Calculated properties

[Stillinger-Weber (force field)] Cd4Hg6TeS3Se6 (Pm, No. 6) (remark: without LO-TO splitting): highest zone-center phonon frequency = 352 cm-1
[r2SCAN] Sc5RhZn4 (P4/mmm, No. 123): permittivity at 633 nm (ε1) = -0.53, permittivity at 633 nm (ε2) = 14
[r2SCAN] Sr2Co2ScN3 (Cmcm) (remark: the magnetic order is undecided): net magnetic moment = 0.00 μB/atom
[r2SCAN] La2ThPN5 (I4/mcm): distance to the next valence band = 0.00 eV
[r²SCAN+rVV10] P6/mmm TaB2(0001) on P21/c LaTaO4(100): shortest distance across = 2.05 Å, interface dipole = 2.59 eV
[r2SCAN] Mg5In2Ga (I4/mmm, No. 139): interband ε2 (3 eV) = 6.7, interband ε2 (5 eV) = 1.2
[r²SCAN+rVV10] La3YP4 (Cmmm) (remark: metallic, and in good metals electrons carry most of the heat): bulk over shear modulus = 1.56, longitudinal sound speed = 5.49 km/s, transverse sound speed = 3.23 km/s, mean sound speed = 3.58 km/s, Debye temperature = 358 K, minimum lattice thermal conductivity = 0.75 W/(m K)
[HSE06] Ca2Pt2Ga (P-1, No. 2), lithium-on-gallium substitution (Li_Ga), 1 of 6 replaced: substitution energy = 1.12 eV
[r²SCAN+SOC] RaLa2F8 (C2/m, No. 12): r2SCAN gap with the coupling = 7.28 eV
[r2SCAN] SrRuIrAs2 (001) (I-4m2, No. 119), half a plane of Sr termination above As: tensile surface stress averaged over directions = 0.5 N/m
[r²SCAN+rVV10] Y6Bi3Sb2Se (C2/m, No. 12): unscreened plasma energy of free electrons = 3.04 eV, least unscreened plasma energy over polarisations = 2.98 eV, lowest plasmon = 0.73 eV, width of clear window above plasmon = 0.00 eV, sunlight absorbed by an opaque piece = 62 %, daylight through a 10 nm film = 36 %
[r2SCAN] Sr2FePtO6 (P2_1/c, No. 14): nearest neighbours (Fe–O) = 1.97 Å, nearest neighbours (Pt–O) = 1.99 Å, nearest neighbours (Sr–O) = 2.54 Å